Q: What does r2SCAN+rVV10 give for SrBi$_{2}$ [P2$_{1}$/m]?
A: The unscreened free-electron (Drude) plasma energy is 2.21 eV, the unscreened plasma energy (minimum over polarisation directions) is 1.26 eV, the ħω of the lowest plasmon is 11.51 eV, the plasmonic quality factor −ε$_{1}$/ε$_{2}$ at 633 nm is 0.07, the percentage of solar radiation absorbed by an opaque slab is 45 % and the visible transmittance T$_{vis}$ at a film thickness of 10 nm is 24 %.

Task: estimate the HSE06 hybrid DFT result for Ge$_{3}$SeTe$_{2}$ [P3m1].
Answer: calculated VBM–CBM gap 0.73 eV

Q: What does HSE06 hybrid DFT give for cavoite (CaV$_{3}$O$_{7}$)?
A: The calculated smallest direct gap is 3.96 eV.

Q: What does r2SCAN meta-GGA give for Ba$_{4}$CaAl$_{5}$Sn [P-6m2]?
A: The PDOS(E$_{F}$) of barium 5d orbitals per eV per atom of Ba is 0.19, the PDOS(E$_{F}$) of calcium 3d orbitals per eV per atom of Ca is 0.13, the PDOS(E$_{F}$) of aluminum 3p orbitals per eV per atom of Al is 0.20, the PDOS(E$_{F}$) of tin 5s orbitals per eV per atom of Sn is 0.005 and the PDOS(E$_{F}$) of tin 5p orbitals per eV per atom of Sn is 0.29.